Calculations on CoP₃O₉ (Pccn) with r2SCAN+U yield a cell volume per atom of 12.5 Å3/atom.